Simulation summary

CsSbF4 (space group #55), (201) face, a half-occupied layer of F termination above F
functional: r²SCAN
outward relaxation of surface F atoms relative to the slab center: -0.30 Å

Ba2Bi2O2Se3 (space group #12), (001) face, a half-occupied layer of Se termination above Bi, Se and O
functional: r²SCAN+rVV10
outward relaxation of surface Se atoms relative to the slab center: 0.04 Å

Ba3SrBiO6 (space group #148), (01-12) face, a half-occupied layer of Ba2Sr2 termination above O
functional: r²SCAN
outward relaxation of surface Ba atoms relative to the slab center: -0.30 Å
outward relaxation of surface Sr atoms relative to the slab center: 0.38 Å

EuF2 (space group #225), (110) face, EuF2 termination above EuF2
functional: r²SCAN
outward relaxation of surface Eu atoms relative to the slab center: -0.13 Å
outward relaxation of surface F atoms relative to the slab center: -0.10 Å

NH4BePO4 (space group #33), (010) face, H termination above O, H and N
functional: r²SCAN
outward relaxation of surface H atoms relative to the slab center: 0.22 Å

BaAu3Ge (space group #129), (100) face, a half-occupied layer of Au termination above BaAuGe
functional: r²SCAN
outward relaxation of surface Au atoms relative to the slab center: -0.41 Å

Zr5TaN6 (space group C2/m), (131) surface, ending in Zr5TaN6 over Zr5TaN6
functional: r²SCAN
outward relaxation of surface N atoms relative to the slab center: 0.09 Å
outward relaxation of surface Zr atoms relative to the slab center: -0.11 Å
outward relaxation of surface Ta atoms relative to the slab center: -0.23 Å

4H-BaRuO3 (space group P63/mmc), (10-10) surface, ending in half a plane of Ba2O2 over 2 O
functional: r²SCAN
outward relaxation of surface O atoms relative to the slab center: -0.26 Å
outward relaxation of surface Ba atoms relative to the slab center: -0.28 Å

Zr4NiP (space group P4/mcc), (001) surface, ending in half a plane of NiP over 4 Zr
functional: r²SCAN
outward relaxation of surface Ni atoms relative to the slab center: -0.23 Å
outward relaxation of surface P atoms relative to the slab center: -0.32 Å

InGeSe (space group #166), (0001) face, Se termination above In
functional: r²SCAN+rVV10
outward relaxation of surface Se atoms relative to the slab center: 0.00 Å

YPtSi (space group #62), (101) face, Y2PtSi termination above Pt
functional: r²SCAN
outward relaxation of surface Si atoms relative to the slab center: -0.13 Å
outward relaxation of surface Pt atoms relative to the slab center: -0.37 Å
outward relaxation of surface Y atoms relative to the slab center: -0.03 Å

CuCrO2 (space group P63/mmc), (11-20) surface, ending in CuCrO2 over CuCrO2
functional: r²SCAN+U
outward relaxation of surface Cr atoms relative to the slab center: -0.17 Å
outward relaxation of surface O atoms relative to the slab center: -0.05 Å
outward relaxation of surface Cu atoms relative to the slab center: -0.18 Å

pyrite-type IrO2, (110) face, O termination above Ir2O2
functional: r²SCAN
outward relaxation of surface O atoms relative to the slab center: -0.02 Å

Zn4B6O12Se (space group #217), (100) face, a half-occupied layer of B termination above 2 Zn
functional: r²SCAN
outward relaxation of surface B atoms relative to the slab center: 0.43 Å